Task: estimate the r2SCAN result for MnRh4Al3 [I4/mmm].
Answer: cell volume (Z = 2) 214.4 Å³

Task: estimate the r2SCAN result for Mn3CP [Cmcm].
Answer: cell volume 219.8 Å³, number of formula units Z 4 and volume per atom 10.99 Å³

Q: What does PBE give for zinc-blende GaP [F4̄3m]?
A: The cell volume is 170.4 Å³ and the number of formula units Z is 4.

Q: What does r2SCAN give for Al₃Zn [Pm3̄m]?
A: The cell volume (4 atoms) is 62.72 Å³.

Q: What does HISS give for Al₂Sn₄Sr₃ [C2/m]?
A: The cell volume (Z = 2) is 531.7 Å³.

Q: What does PBEsol give for AuCdPb8 [C222]?
A: The cell volume (20 atoms) is 574.5 Å³ and the volume per atom is 28.73 Å³.

Q: What does r2SCAN give for AcK₂S₄Sb [P2/m]?
A: The cell volume (8 atoms) is 229.9 Å³ and the volume per atom is 28.74 Å³.

Q: What does PBE give for PbSr [Cmcm]?
A: The cell volume is 299.4 Å³ and the number of atoms in the cell is 8.

Task: estimate the r2SCAN+rVV10 result for Cs2MgBr4 [I4/mmm].
Answer: cell volume (Z = 2) 502.2 Å³

Q: What does CHGNet 0.3.0 (machine-learned potential) give for orthorhombic MgSiN2 [Pna21]?
A: The cell volume is 174.1 Å³, the number of atoms in the cell is 16 and the volume per atom is 10.88 Å³.

Q: What does r2SCAN give for stannite CdCu₂SiTe₄?
A: The cell volume (16 atoms) is 447.5 Å³.

Q: What does PBE give for WMoN2 [P63/mmc]?
A: The cell volume is 81.51 Å³ and the number of atoms in the cell is 8.

Q: What does LDA give for YZn2Ga2 [Fmmm]?
A: The cell volume is 339.9 Å³, the number of formula units Z is 4 and the volume per atom is 17.00 Å³.

Task: estimate the vdW-DF3-opt2 result for GaNaSTe [P3̄m1].
Answer: cell volume (8 atoms) 209.7 Å³ and volume per atom 26.21 Å³

Task: estimate the PBEsol result for Al₂AuPt [Fm3̄m].
Answer: cell volume (16 atoms) 240.5 Å³

Task: estimate the SevenNet-l3i5 (machine-learned potential) result for Pt₈Sn [I4/mmm].
Answer: cell volume 292.5 Å³, number of formula units Z 2 and volume per atom 16.25 Å³

Task: estimate the PBEsol result for BNaO₂ [P2₁/c].
Answer: cell volume 179.2 Å³ and number of atoms in the cell 16

Task: estimate the r2SCAN result for Pt₇W [Fm3̄m].
Answer: cell volume 489.4 Å³, number of formula units Z 4 and volume per atom 15.29 Å³

Q: What does PET-OMat-S (machine-learned potential) give for C₄MoTi₂Zr [Pmmm]?
A: The cell volume is 87.34 Å³ and the number of atoms in the cell is 8.

Task: estimate the PBEsol result for Li₃Mg [P6₃/mmc].
Answer: cell volume (8 atoms) 158.3 Å³

Task: estimate the PBEsol result for marcasite-type FeP2 [Pnnm].
Answer: cell volume 73.79 Å³, number of atoms in the cell 6 and volume per atom 12.30 Å³

Task: estimate the PBEsol result for AlPd₂Sr [Pmmn].
Answer: cell volume 172.3 Å³ and number of atoms in the cell 8

Q: What does PBE+D3(BJ) give for SSeTi [P3̄m1]?
A: The cell volume (Z = 2) is 118.3 Å³ and the volume per atom is 19.72 Å³.

Task: estimate the PBEsol result for CdO₆TeTi [P312].
Answer: cell volume (Z = 1) 111.0 Å³